Calculated properties

DFT-HSE06 run on Gd2S3-type yttrium sesquioxide finished: maximum first-shell O–neighbour separation r_max = 2.687 angstrom
DFT-r2SCAN run on LaY2O4 [Cmcm], -1.5% biaxial strain in the (001) plane finished: maximum first-shell O–neighbour separation r_max = 2.556 angstrom, perpendicular strain ε⊥ along the (001) normal = 1.369 %